| Compound | Space group | Method | Relative contribution of phonon coherences to the lattice thermal conductivity at 300 K (BTE, r2SCAN+U) [%] | Mean phonon Γ/ω (r2SCAN+U, 300 K) [%] |
|---|---|---|---|---|
| monoclinic LiMn$_{16}$O$_{32}$ | Pm | Boltzmann equation in r2SCAN+U | 6.00 | 1.3 |